Calculated properties

r²SCAN+rVV10 predicts that a film of tetragonal TiAl3(101) on chalcopyrite CuInTe2(110) has a shortest interfacial contact distance of 2.36 Å and an interface dipole potential step ΔV of 0.05 eV.
r²SCAN+rVV10 predicts that a film of cubic Nb3Ge(111) on trigonal Ho2O2Se(0001) has a shortest interfacial contact distance of 2.09 Å and an interface dipole potential step ΔV of 0.73 eV.
r²SCAN+rVV10 predicts that a film of cubic ScPd3(100) on stannite Cu2CdGeTe4(001) has a shortest interfacial contact distance of 2.59 Å and an interface dipole potential step ΔV of -0.53 eV.
r²SCAN+rVV10 gives a film of tetragonal ZrSiSe(001) on tetragonal SnO2(100) a shortest interfacial contact distance of 2.91 Å and an interface dipole potential step ΔV of -1.23 eV.
r²SCAN+rVV10 gives a film of tetragonal BaAu2O4(112) on cubic BaS(100) a shortest interfacial contact distance of 1.65 Å and an interface dipole potential step ΔV of 1.81 eV.
r²SCAN+rVV10 predicts that a film of fcc Ni(100) on monoclinic ScTaO4(010) has a shortest interfacial contact distance of 1.94 Å and an interface dipole potential step ΔV of 1.10 eV.
r²SCAN+rVV10 gives a film of bcc Cr(111) on trigonal Tm2O2S(0001) a shortest interfacial contact distance of 2.00 Å and an interface dipole potential step ΔV of 0.862 eV.
r²SCAN+rVV10 predicts that a film of orthorhombic Nb3B4(001) on SnSe(100) [Pnma] has a shortest interfacial contact distance of 2.69 Å and an interface dipole potential step ΔV of 0.591 eV.
r²SCAN+rVV10 predicts that a film of fcc Ni(110) on cubic Sc4C3(110) has a shortest interfacial contact distance of 1.88 Å.
r²SCAN+rVV10 gives a film of cubic TaN(100) on c-BN(110) a shortest interfacial contact distance of 2.01 Å and an interface dipole potential step ΔV of -2.45 eV.
r²SCAN+rVV10 gives a film of monoclinic Hf2Te(100) on cubic Y2Ti2O7(110) a shortest interfacial contact distance of 2.20 Å and an interface dipole potential step ΔV of 1.08 eV.
r²SCAN+rVV10 predicts that a film of tetragonal Sn(110) on cubic BaF2(110) has a shortest interfacial contact distance of 2.31 Å and an interface dipole potential step ΔV of 1.69 eV.